formula & space group & case & method & result & measured \\
\hline
orthorhombic H3S2Tl & No. 26 & - & r2SCAN+rVV10 & density 3.86 g/cm^3; cohesive energy E_c 2.79 eV/atom & - \\
diamond (carbon) & - & uniaxially strained by +1.6% along [001] & PBE0 & calculated direct band gap 7.549 eV & unstrained C (diamond, Fd-3m): smallest direct gap = 7.3 eV (Γ25'v to Γ15c) \\